Simulation summary

monoclinic Rh-Ir-Pt compound Rh$_4$Ir$_2$Pt$_3$ [C2/m, No. 12] / DFT (r2SCAN) / average partial charge on rhodium by Bader partitioning: 0.15 e / average partial charge on iridium by Bader partitioning: 0.03 e / average partial charge on platinum by Bader partitioning: -0.21 e
Li3SbO4 [I4/mmm] / evGW@r2SCAN / theoretical smallest valence-to-conduction band gap at the same k-point: 5.309 eV